First-principles data

Ag12Ba2Sb7 (space group P-3) by r2SCAN -> ρλ product along the least favorable axis 37.0 ×10⁻¹⁶ Ω m²
La3Mg3Pt2Au (space group P-62m) by r2SCAN -> ρλ product along the least favorable axis 23.7 ×10⁻¹⁶ Ω m²
AlInScY (space group P4mm) by r2SCAN -> ρλ product along the least favorable axis 26.8 ×10⁻¹⁶ Ω m²
Ba6BiI3Po2 (space group C2/m) by r2SCAN+rVV10 -> ρλ product along the least favorable axis 36.5 ×10⁻¹⁶ Ω m²
As4Co2Hf3Pd2 (space group Pm) by r2SCAN -> ρλ product along the least favorable axis 63.1 ×10⁻¹⁶ Ω m², spin polarization P of the electric current -4 %
Ga4IrPt3Sr2 (space group P-4m2) by r2SCAN -> ρλ product along the least favorable axis 31.4 ×10⁻¹⁶ Ω m²
SrAg4Bi2 (space group R-3m) by r2SCAN -> ρλ product along the least favorable axis 60.3 ×10⁻¹⁶ Ω m²
Sr3Cu2O7 (space group I4/mmm) by r2SCAN -> ρλ product along the least favorable axis 144 ×10⁻¹⁶ Ω m², spin polarization P of the electric current 4 %
Ni3S4Sn (space group C2) by r2SCAN -> ρλ product along the least favorable axis 512 ×10⁻¹⁶ Ω m²
Y5CoSe4 (space group I4/m) by r2SCAN -> ρλ product along the least favorable axis 464 ×10⁻¹⁶ Ω m²
AlB3Sc (space group Cmcm) by r2SCAN -> ρλ product along the least favorable axis 32.2 ×10⁻¹⁶ Ω m²
IrPd3Ti8 (space group P4/mmm) by r2SCAN -> ρλ product along the least favorable axis 29.8 ×10⁻¹⁶ Ω m²
La6NP2S3 (space group C2/m) by r2SCAN+rVV10 -> ρλ product along the least favorable axis 29.1 ×10⁻¹⁶ Ω m²
Bi6O12V (space group R-3) by r2SCAN -> ρλ product along the least favorable axis 86.5 ×10⁻¹⁶ Ω m²
AgIn4Rh3 (space group R-3m) by r2SCAN -> ρλ product along the least favorable axis 38.5 ×10⁻¹⁶ Ω m²
CoMnTi2 (space group P4/mmm) by r2SCAN -> ρλ product along the least favorable axis 16.1 ×10⁻¹⁶ Ω m², spin polarization P of the electric current 12 %